Crystal & Symmetry & System & Theory & Remark & Result & lab value \\
\hline
amorphous Hf46Ti37Zr17 oxide & - & - & r2SCAN with HSE06's shift & a learned potential made the glass & calculated Tauc optical gap 4.309 eV; n at 633 nm 2.224 & - \\
amorphous ZrO2 & - & Gd on Zr's site, mean over sites & r²SCAN & the same calculation in HSE06 failed its lab check; a learned potential made the glass & acceptor ionization energy (-1/0) 0.34 eV & - \\
D022 VPt3 & - & - & r²SCAN & - & unit cell dimension a 3.864 Å; c-axis length 7.912 Å; calculated density 17.89 g/cc; average nearest-neighbor distance 2.732 Å; minimum first-shell coordination distance d_min of Pt 2.732 Å; longest Pt bond length in the first coordination shell 2.765 Å & a = 3.86 Å (TiAl3 type (DO22)) \\
orthorhombic Al4As2O9 & Pbam & - & r²SCAN & - & static dielectric constant ε_0 9 & - \\
BiCu3O4 & Pm-3n & - & r²SCAN & metallic, and in good metals electrons carry most of the heat & bulk-to-shear modulus ratio 3.47; longitudinal wave velocity 5.33 km s⁻¹; shear wave velocity 2.43 km s⁻¹; mean sound speed 2.74 km s⁻¹; Debye temperature θ_D 361 K; minimal lattice thermal conductivity (k_min) 1.1 W/(m·K) & - \\
YMg5Ag & Cmcm & - & r²SCAN & - & C11 87.1 GPa; C12 30.3 GPa; C13 38.9 GPa; C22 76.8 GPa; C23 40.3 GPa; C33 54.3 GPa & - \\
monoclinic ordered CuAlSe0.5S1.5 & C2 & S_Se defect, in the growth that favours it most & r2SCAN with HSE06 band edges & - & defect formation energy of the 0 charge state for E_F at the valence band edge 0.00 eV; defect formation energy of the -1 charge state for E_F at the valence band edge 3.30 eV; defect formation energy of the -2 charge state for E_F at the valence band edge 5.87 eV & - \\
orthorhombic LaSi & Cmcm & - & r²SCAN & - & calculated density 5.37 g/cc; E_coh per atom 5.11 eV atom⁻¹; N(E_F) 0.702 per eV per atom & LaSi (Pnma): density = 5.43 g/cm³ (X-ray) \\
Sr5InSe6 & C2/m & - & r2SCAN+rVV10 & - & ΔE_hull 77 meV per atom; E_coh per atom 4.40 eV atom⁻¹; calculated density 4.78 g/cc & - \\
tetragonal TmRu2Ge2 & I4/mmm & - & r²SCAN & - & minimum ruthenium–germanium bond distance d_min 2.41 Å; minimum thulium–ruthenium bond distance d_min 3.22 Å & - \\
orthorhombic YRhO3 & Pnma & - & r²SCAN & - & average on-site force constant of Y 210 N/m; average on-site force constant of Rh 462 N/m; average on-site force constant of O 208 N/m & - \\
ScSbS3 & P21/m & neutral Sb vacancy & r2SCAN+rVV10 & - & change in total supercell magnetisation on introducing a vacancy 0.00 μB & - \\
CsAg2I2Cl & Cmcm & - & r2SCAN+rVV10 & - & unsigned quadrupole coupling constant (QCC) of Cl 7.57 MHz; Cl NQR frequency ν_NQR (highest line) 3.89 MHz & - \\
cubic Nb3Al2C & P4132 & (111) facet, Al-terminated, with Nb3C beneath & r²SCAN & - & work function φ 4.0 eV & - \\
monoclinic ZnAl & Cm & - & r²SCAN & - & R(450 nm) 86 %; R(550 nm) 79 %; R(633 nm) 73 %; R(650 nm) 74 % & - \\
RuAl2(001) on Y2SiO5(11-1) & - & - & r2SCAN+rVV10 & - & work of separation (WoS) 1.21 J/m^2; shortest interfacial contact distance 1.84 Å; interfacial dipole energy 1.70 eV & - \\
monoclinic SrSn(PO4)2 & C2/c & (311) facet, terminated by half a layer of O, with half a layer of O and O beneath & r²SCAN & - & change in distance of the outermost O atoms from the slab midplane on relaxation -0.10 Å & - \\
orthorhombic Sc5Ag2 & Ibam & - & r²SCAN & - & net magnetization 0.1 μ_B/atom & - \\
tetragonal SrIn3Ga & I4mm & - & r²SCAN & - & atomic volume 27 Å3/atom & - \\
rhombohedral CuBiS2 & R-3m & - & PET-OMat-S (machine-learned potential) & - & E_f -0.2 eV atom⁻¹ & CuBiS2 (Pnma): formation enthalpy = -138.2 kJ/mol (298 K, EMF) \\
monoclinic BaLa5Bi6 & C2/m & - & r2SCAN+rVV10 & - & elastic shear modulus 21.9 GPa; Young's modulus E 56.9 GPa; lateral contraction ratio ν 0.30; calculated density 7.68 g/cc; bulk modulus (K) 47.7 GPa; universal elastic anisotropy index 2.8 & - \\
orthorhombic ZnSnAsP & I212121 & C_P defect, in the growth that favours it most & r2SCAN with HSE06 band edges & - & formation energy with the Fermi level at midgap 2.40 eV & - \\
MnPtPaO6 & C2/c & at 600 K & r²SCAN & - & lattice thermal conductivity κ_L 2.7 W/(m·K); isotope-pure lattice thermal conductivity (LTC) 2.7 W/(m·K); lattice contribution to the thermal conductivity with 100 nm grains 2.3 W/(m·K); lattice component of thermal diffusivity 0.85 mm²/s; heat capacity at constant volume (C_v) 3.23 MJ/(m³ K); heat-capacity-weighted anharmonic phonon linewidth as a percentage of frequency 2.9 & - \\
orthorhombic Rh2ZrSn & Pmmn & - & r²SCAN & - & ħω_p (intraband, unscreened) 3.76 eV; lowest unscreened intraband plasma energy over electric-field directions 1.90 eV; first (lowest) plasmon energy 14.46 eV; solar absorptance at zero transmittance 49 %; fraction of daylight transmitted by a 10-nm-thick film 20 %; width of the hyperbolic region 0.00 eV & - \\